Calculated properties

When Mg$_{2}$RhAg (space group P4/mmm, No. 123) is calculated with r²SCAN, the unscreened free-electron (Drude) plasma energy is 6.08 eV, the unscreened plasma energy (minimum over polarisation directions) is 5.51 eV, the plasmonic quality factor −ε$_{1}$/ε$_{2}$ at 633 nm is 1.2, the solar absorptance at zero transmittance is 30 %, the fraction of daylight transmitted by a 10-nm-thick film is 38 % and the avg. Im ε$_{inter}$ for λ from 800 to 2500 nm is 32.
When WRhPdPt (space group P4mm, No. 99) is calculated with r²SCAN, the unscreened free-electron (Drude) plasma energy is 6.96 eV, the unscreened plasma energy (minimum over polarisation directions) is 4.30 eV, the plasmonic quality factor −ε$_{1}$/ε$_{2}$ at 633 nm is 0.24, the solar absorptance at zero transmittance is 28 %, the fraction of daylight transmitted by a 10-nm-thick film is 13 % and the width of the photon-energy range with hyperbolic dispersion is 0.00 eV.
We ran r²SCAN on Sr3PtAl3Ge2 (space group P-62m) and found that its unscreened free-electron (Drude) plasma energy is 2.84 eV, its unscreened plasma energy (minimum over polarisation directions) is 2.14 eV, its lowest plasmon energy is 13.40 eV, its solar absorptance at zero transmittance is 49 %, its fraction of daylight transmitted by a 10-nm-thick film is 23 % and its width of the photon-energy range with hyperbolic dispersion is 0.00 eV.
We ran r²SCAN on LaTiRh$_{2}$Al (space group I-4m2, No. 119) and found that its unscreened free-electron (Drude) plasma energy is 3.40 eV, its unscreened plasma energy (minimum over polarisation directions) is 2.45 eV, its lowest plasmon energy is 10.97 eV, its solar absorptance at zero transmittance is 44 %, its fraction of daylight transmitted by a 10-nm-thick film is 21 % and its width of the photon-energy range with hyperbolic dispersion is 0.00 eV.